DFT results

Calculations on AgHgPS4 (space group Pc) with r²SCAN yield an electron density-of-states effective mass of 0.32 m0, a CB effective density of states at 300 K of 4.6e+18 cm^-3, an energy separation to the next conduction band of 0.29 eV, an effective hole mass of 1.0 m0, a valence-band density-of-states effective mass of 1.0 m0 and an effective valence band density of states (300 K) of 2.6e+19 cm^-3.
With r²SCAN, we obtain for ordered Mg0.5Cd0.25Zn0.25O (space group I-42m, #121) (remark: signs depend on the cell's orientation) a d14 coefficient for second-harmonic generation of 5.48 pm/V.